Computed values

Task: estimate the DFT (r2SCAN) result for a film of Zr3Co on SiGe(110).
Answer: interfacial energy γ -0.68 J/m^2

Experiment gives CuFe2O4 (tetragonal spinel, I41/amd) a saturation magnetisation of 0.17 T (298 K, slow cooled).
Task: estimate the r2SCAN+U result for CuFe2O4 (space group C2/m).
Answer: maximum local magnetic moment 3.65 μB, Js 0.00 T and energy by which FM order is favored over the best competing order -186 meV per magnetic atom

Task: estimate the r2SCAN+rVV10 result for MgSiAs2(001) (I-42d)/AlInAs2(001) (P-4m2) [zincblende (100)], fit 2.
Answer: d_min across the interface 2.37 angstrom

Task: estimate the DFT (r2SCAN) result for defect chalcopyrite manganese thiogallate.
Answer: absolute value of the nuclear quadrupole coupling constant of sulfur 16.5 MHz and highest ν_NQR(S) 8.94 MHz

Task: estimate the DFT-PBEsol result for C40 tantalum digermanide (pressurized to 5 GPa).
Answer: near-Fermi-level density of states (DOS, window half-width ≈ 0.2 eV) 0.367 states/eV per atom

Task: estimate the hybrid DFT (HSE06) result for Ba2AgInO4 (space group P4/mmm, no. 123).
Answer: theoretical band gap Eg 2.5 eV

Q: What does r2SCAN+U give for Cs2TlUBr6 (space group Pmmn)?
A: The hull distance is 34 meV per atom and the mass density is 4.32 g/cc.

Task: estimate the r2SCAN+rVV10 result for lithium tartrate (space group P21/c, no. 14).
Answer: Pugh ratio (K/G) 1.83, longitudinal wave velocity 5.71 km/s, transverse speed of sound 3.21 km/s, average sound velocity 3.57 km/s, Debye temperature θD 515 K and glass limit of κ_lat 1.6 W m-1 K-1

Task: estimate the DFT (r2SCAN) result for Hf2NiPd (space group C2/m).
Answer: R(450 nm) 47 %, R(550 nm) 50 %, R(633 nm) 54 % and R(650 nm) 54 %

Q: What does r2SCAN+rVV10 give for RhBi3 (space group Im-3, no. 204)?
A: The ΔEf is -0.2 eV atom⁻¹.

Q: What does HSE06 + spin-orbit coupling give for holes in Ba2SrS3 (space group Immm)?
A: The Seebeck coefficient (1e+18 cm⁻³ doping, 900 K) is 792 μV K⁻¹, the Seebeck coefficient (1e+19 cm⁻³ doping, 900 K) is 594 μV K⁻¹, the Seebeck coefficient (1e+20 cm⁻³ doping, 900 K) is 398 μV K⁻¹ and the Seebeck coefficient (1e+21 cm⁻³ doping, 900 K) is 216 μV K⁻¹.

Task: estimate the GW (G₀W₀@HSE06) result for TiRuAl2 (space group F-43m, no. 216) ((111)-plane biaxial strain: +2.25%).
Answer: theoretical band gap Eg 0.3 eV